DFT (r2SCAN) predicts that W$_{7}$Ti (P4/mmm) has a volume of 15.8 Å³/atom.
DFT (r2SCAN) predicts that In$_{4}$Au$_{3}$K (P4/mmm) has a mean Bader basin volume (K) of 20.4 Å³, a mean Bader basin volume (Au) of 29.4 Å³ and a mean Bader basin volume (In) of 23.1 Å³.
DFT (r2SCAN) gives GaIn$_{2}$Zn$_{2}$Ge (P1) ((001) biaxial strain, ε = +0.8%) a density of states within about 0.2 eV of the Fermi level of 0.314 states/eV per atom, an energy relative to the unstrained cell of 0.861 meV/atom and a mean in-plane stress, positive in tension of 0.860 GPa.
DFT (r2SCAN) predicts that Sr2Zn2Sn3 (Cmcm) has a formation energy of -0.47 eV/atom.
Experimentally, unstrained SiC (15R, R3m) has a band gap of 3.0 eV (indirect). AM05 predicts that 15R-SiC (R3m) (-1.6% uniaxial strain along [11-20]) has a theoretical band gap of 1.67 eV.
DFT (r2SCAN) gives Al$_{4}$NPAs$_{2}$ (I-4) a lowest optical phonon at the zone centre (negative if imaginary) of 133.5 cm⁻¹, a mean lattice thermal conductivity at 300 K of 35.05 W/(m K), a lattice thermal conductivity across the c axis at 300 K of 35.60 W/(m K), a lattice thermal conductivity along the c axis at 300 K of 33.97 W/(m K) and a mean lattice thermal conductivity at 300 K with a single isotope of each element of 35.06 W/(m K).
DFT (r2SCAN) gives CSi$_{7}$ (P-4m2) (uniaxially strained by -3% along [110]) a lattice constant a of 3.610 Å, a lattice constant c of 10.51 Å, a density of 2.531 g/cm³, a mean distance to the nearest neighbour of 2.206 Å, a shortest distance from C to its first shell of neighbours of 2.061 Å and a longest distance from C to its first shell of neighbours of 2.061 Å.
DFT-PBEsol gives silver indium selenide (R-3m) (uniaxially strained by -0.75% along [1-100]) a lowest optical phonon at the zone centre (negative if imaginary) of 49.66 cm⁻¹.
DFT (r2SCAN) predicts that IrPb$_{2}$F$_{8}$ (C2/m) has an electrons per atom (filled shells, F 2p) of 5.6 and a band centre from the valence band top (filled shells, F 2p) of -4.48 eV.
DFT (r2SCAN) predicts that HfMo2Ga2 (P4/mbm) has a states at Fermi level with spin-orbit coupling of 0.36 per eV per atom.
DFT (r2SCAN) gives Al$_{4}$ZnAg$_{8}$ (C2/m) a nearest neighbours (Ag–Zn) of 2.75 Å and a nearest neighbours (Ag–Al) of 2.77 Å.
GAM gives Be$_{2}$Si$_{2}$AsP$_{3}$ (C2) a theoretical band gap of 1.34 eV.